Simulation summary

CaB9N in R-3m, no. 166
functional: r2SCAN meta-GGA
hull distance: 0.0 meV per atom
cohesive energy (E_coh): 6.24 eV/atom
ρ_calc: 2.77 g/cc

CaAgP in P4/nmm, no. 129
functional: r2SCAN meta-GGA
hull distance: 62 meV per atom
cohesive energy (E_coh): 3.59 eV/atom
ρ_calc: 4.83 g/cc

ulexite (NaCaB5O6(OH)6·5H2O)
functional: r²SCAN+rVV10
hull distance: 0.0 meV per atom
cohesive energy (E_coh): 4.78 eV/atom
ρ_calc: 2.05 g/cc
lab value: density 1.95 g/cm³ (ulexite, from specific gravity)

AuSbSe in Pca21, no. 29
functional: r²SCAN+rVV10
hull distance: 31 meV per atom
cohesive energy (E_coh): 3.24 eV/atom
ρ_calc: 8.46 g/cc
ΔH_f (incl. SOC): -0.140 eV/atom